{"compound": "TaWO₄(010) surface", "space_group": "Cmmm", "system": "O termination above TaWO₂, from the bulk band edges", "method": "HSE06", "E_vac − E_CBM [eV]": 3.9}
{"compound": "calcium ferrite (CaFe₂O₄)", "space_group": "Pnma", "system": "(100) slab, Ca termination above O, from the bulk band edges", "method": "r²SCAN+U", "E_vac − E_CBM [eV]": 2.6}